DFT results

compound & symmetry & case & functional & remark & result \\
\hline
Y$_3$In$_3$ZrTe$_8$ & R$\bar{3}$m & - & HSE06 & - & calculated band gap with spin-orbit coupling 0.00 eV \\
CrMnRuSn & F$\bar{4}$3m & - & r2SCAN & - & calculated band gap with spin-orbit coupling 0.00 eV \\
Hf$_2$Zn$_2$Ga & Cmmm & - & r2SCAN & - & calculated band gap with spin-orbit coupling 0.00 eV \\
La3AuC & P21/m & - & r2SCAN & - & calculated band gap with spin-orbit coupling 0.00 eV \\
Ta$_4$V$_2$C$_3$As$_3$ & C2/c & - & r2SCAN & - & calculated band gap with spin-orbit coupling 0.00 eV \\
AgZn$_2$Te$_3$ & Cc & - & HSE06 & - & calculated band gap with spin-orbit coupling 0.00 eV \\
PrMgSn & I4/mmm & - & r2SCAN & 4f levels left out & calculated band gap with spin-orbit coupling 0.00 eV \\
SrMgAg2Au4 & R-3m & - & r2SCAN & - & calculated band gap with spin-orbit coupling 0.00 eV \\
Ba8PdSn2 & C2/m & - & r2SCAN & - & calculated band gap with spin-orbit coupling 0.00 eV \\
Au$_{18}$Al$_{17}$AsS$_{36}$ & P$\bar{3}$m1 & - & B3LYP & - & calculated band gap with spin-orbit coupling 2.68 eV; density 5.88 g/cm³; energy above competing phases 46 meV/atom \\
Li$_2$PdPtH$_6$ & R$\bar{3}$ & - & HSE06 & - & calculated band gap with spin-orbit coupling 0.00 eV \\
Ba$_3$VAsO$_8$ & R$\bar{3}$m & statistically disordered mixed crystal & HSE06 & - & calculated band gap with spin-orbit coupling 5.56 eV \\
MoCr2Ir5 & Fmm2 & - & r2SCAN & - & calculated band gap with spin-orbit coupling 0.00 eV \\
ThIrBi & F$\bar{4}$3m & - & HSE06 & - & calculated band gap with spin-orbit coupling 0.00 eV \\
MgTiAu$_4$ & P4/mmm & - & r2SCAN & - & calculated band gap with spin-orbit coupling 0.00 eV \\
Eu$_2$RhIr$_3$ & R$\bar{3}$m & - & r2SCAN & - & calculated band gap with spin-orbit coupling 0.00 eV \\